NaIn (Fd-3m) / r²SCAN / unit cell volume: 392.9 Å³ / number of formula units Z: 8
P$_{2}$Te$_{5}$ (C2/m) / rVV10 / unit cell volume: 432.2 Å³ / number of formula units Z: 2 / volume per atom: 30.87 Å³
Sr$_{3}$LaMn$_{2}$O$_{8}$ (Amm2) / r2SCAN+U / unit cell volume: 370.4 Å³ / number of atoms in the cell: 28
LiLa$_{3}$NI$_{3}$ (P-31m) / r2SCAN+rVV10 / unit cell volume (Z = 2): 461.0 Å³ / volume per atom: 28.81 Å³
ordered AgIn$_{0.5}$Ga$_{0.5}$Se$_{2}$ (I-4) / HSE / unit cell volume (16 atoms): 426.2 Å³
AgInTe2 (I-42d) / r2SCAN+D3(BJ) / unit cell volume: 535.5 Å³ / number of atoms in the cell: 16 / volume per atom: 33.47 Å³
Zr$_{3}$Ru (Immm) / GGA-PBEsol / unit cell volume (8 atoms): 154.6 Å³
Cu$_{2}$ZnGeTe$_{2}$Se$_{2}$ (P1) / vdW-DF-C09 / unit cell volume (Z = 1): 199.3 Å³
ZrPd$_{2}$Au (I4/mmm) / r²SCAN / unit cell volume (Z = 2): 133.7 Å³ / volume per atom: 16.71 Å³
Mg$_{2}$LaNi$_{9}$ (R-3m) / GGA-PBE / unit cell volume (hexagonal axes): 491.4 Å³ / number of atoms in the cell: 36
Si2N2O (Cmc21) / r²SCAN / unit cell volume (20 atoms): 237.4 Å³ / volume per atom: 11.87 Å³
Li4GaCr3O8 (P2/m) / r2SCAN+U / unit cell volume (Z = 1): 140.2 Å³
Si (C2/m) / Tersoff (force field) / unit cell volume (16 atoms): 337.1 Å³
Re$_{3}$ZrS$_{4}$Te$_{4}$ (R3m) / r²SCAN / unit cell volume (hexagonal axes): 841.9 Å³ / number of formula units Z: 3
rock-salt VO / BLYP / unit cell volume: 80.00 Å³ / number of formula units Z: 4
Fe$_{5}$Ag$_{4}$ (I4/mmm) / r²SCAN / unit cell volume: 264.2 Å³ / number of atoms in the cell: 18
MoO$_{3}$ (Pm-3m) / LAK / unit cell volume (Z = 1): 55.45 Å³
Ag12SnGeS2O16 (I-4m2) / MACE-MPA-0 (machine-learned potential) / unit cell volume: 960.4 Å³ / number of formula units Z: 2
NaYTe$_{4}$ (P4/nbm) / r2SCAN+rVV10 / unit cell volume (12 atoms): 366.0 Å³
Sn2Sb (P-3m1) / r2SCAN+rVV10 / unit cell volume: 85.65 Å³ / number of formula units Z: 1 / volume per atom: 28.55 Å³
Pt2TiO6 (Pbcn) / r2SCAN+U / unit cell volume: 381.6 Å³ / number of formula units Z: 4
Ba$_{2}$Cd$_{3}$Sn (Fmmm) / r²SCAN / unit cell volume: 1595 Å³ / number of formula units Z: 8
SrPtIr$_{2}$O$_{6}$ (Cmmm) / r²SCAN / unit cell volume (Z = 2): 243.8 Å³ / volume per atom: 12.19 Å³
In$_{2}$PAs (Pmn2$_{1}$) / PET-OMAD-S (machine-learned potential) / unit cell volume: 214.2 Å³ / number of formula units Z: 2